GdAtCl₂ (C2/m, no. 12) by r²SCAN+rVV10 shifted to the HSE06 gap → static refractive index n(0) 1.88, optical dielectric constant 3.55, RI at 589 nm 1.93, double refraction at long wavelengths 0.113, Δn at 589 nm 0.132, νd 26
PtPdB (P2/m, no. 10) by r2SCAN → elastic tensor component C46 5.8 GPa
V(SeO3)2 (P21/c) by r²SCAN+U → mean vibrational wavenumber of the V sublattice 311 1/cm, mean vibrational wavenumber of the Se sublattice 242 1/cm, mean vibrational wavenumber of the O sublattice 444 1/cm
CaSb₂F₁₂ (C2, no. 5) by r²SCAN and r²SCAN+rVV10 → ωLO,max 724 1/cm
Sc6P2SeS3 (C2/m) by r2SCAN → unscreened intraband plasma energy 3.81 eV, minimum Drude plasma frequency over polarization directions 3.11 eV, position of the lowest plasmon resonance 1.91 eV, transparency bandwidth above the plasmon resonance 0.00 eV, αs (opaque sample) 48 %, luminous transmittance T_lum for a 10 nm thin film 73 %
KH₃Se₂O₆ (Pbcn, no. 60), r2SCAN+rVV10 optimized structure by PBE0 → calculated Eg^dir 6.84 eV [experimental value: optical gap = 4.88 eV (single crystal, 293 K, optical absorption edge)]
(111) TiZr₄Pb₅O₁₅ surface (Cm, no. 8) by r2SCAN → surface formation energy 0.95 J/m^2
BiO2 (C2/c), at 600 K by r2SCAN → median mean free path of heat-carrying phonons 7.3 nm, median group velocity vg of the heat carriers 2.0 km s⁻¹, median relaxation time of heat-carrying phonons 4.1 ps
Cu₃Bi₄SrO₁₂ (Im3̄, no. 204) by r²SCAN+U → DOS at the Fermi level 0.13 per eV per atom
Al₅Y₃O₁₂ garnet, Y vacancy defect (Vac_Y), at the allowed chemical potentials that minimize its formation energy by r²SCAN with HSE06 band edges → formation energy with the Fermi level at midgap 2.86 eV
Ag₂BaSiSeS₃ (P1, no. 1) by r2SCAN → hull distance 6 meV atom⁻¹, cohesive energy 4.01 eV atom⁻¹, crystal density 4.81 g/cm³
Fe₃CoCa₂Sr₂O₁₂ (Pm, no. 6) by r²SCAN+U → volume magnetization μ0M 0.79 T, spin polarization ratio at the Fermi level 100 %
Sn₂AlLa₉ (P4/mmm, no. 123), neutral La vacancy defect (Vac_La) (site 2 of 4), supercell size: 24 atoms by r²SCAN+SOC → DOS near EF (about ±0.4 eV) 1.148 states/eV per atom
CrRbP₂Se₃S₄ (C2, no. 5) by r²SCAN+rVV10 → b-axis electron effective mass 2.9 m_e, electron effective mass at 10° from [101] 15 m_e, electron effective mass in a direction tilted 23 degrees from the c axis 27 m_e
GaAu₃Ba₂ (Fmmm, no. 69) by r2SCAN → average Bader volume of Ba 27.1 Å3, average Bader volume of Au 31.1 Å3, average Bader volume of Ga 22.8 Å3
film of Lu₂O₃(100) on Ba₂OTe(001) by r²SCAN+rVV10 with HSE06 band edges → valence band lineup (film measured from the substrate) -1.89 eV, conduction band lineup (film measured from the substrate) 1.41 eV
Ti(0001)/CsBr(110) by r²SCAN+rVV10 → shortest film–substrate distance 2.78 Å, interfacial dipole 3.54 eV
Ge/In₀.₀₆₂₅Ga₀.₉₃₇₅P₀.₃₁₂₅Sb₀.₆₈₇₅ heterostructure grown on In₀.₇₅Al₀.₂₅P(110) by HSE06 with spin–orbit coupling (remark: this method failed a lab check: barrier for electrons) → conduction band lineup (second layer measured from the first layer) 0.466 eV
P63/mmc WS2(0001) on Fm-3m LiI(111) by r²SCAN+rVV10 with HSE06 band edges → valence band lineup (film measured from the substrate) -0.11 eV, conduction band lineup (film measured from the substrate) -3.57 eV
Al₅GaPAs₅ (P3m1, no. 156), biaxially strained by -1.2% in the (0001) plane by GW (G0W0@r²SCAN) → calculated smallest direct gap 2.552 eV
InSeO₃F (P2₁/m, no. 11) by r2SCAN → frequency of the strongest IR mode 636 1/cm, absolute infrared intensity of the most intense band 902 km/mol, sum of infrared (IR) band intensities 2971 km/mol, ωLO,max 879 1/cm
Cd₂MgCl₆ (C2/m, no. 12), sheet, layer count 2 by LDA → hole conductivity effective mass (directional harmonic mean) 2.735 m_e
CuP₁₀ (P1̄, no. 2), As incorporated on the P sublattice (As_P), Wyckoff 2i, x = 0.17, y = 0.13, z = 0.01, growth conditions giving the defect its lowest formation energy by r²SCAN+rVV10 with HSE06 band edges → formation energy with the Fermi level at midgap 0.00 eV
rock-salt SnSe (Fm-3m), electrons by HSE06 with spin–orbit coupling → maximum PF/τ at 900 K with a Seebeck coefficient of at least 100 μV/K in magnitude 75 ×10¹⁰ W/(m K² s)